DFT results

## tetragonal FeCo3Ni3 (I4mm, no. 107)
DFT (r2SCAN) results
density of states within about 0.4 eV of the Fermi level: 0.838 states/eV per atom
spin polarisation near the Fermi level: -66.43 %
largest spin moment on one atom: 2.928 μB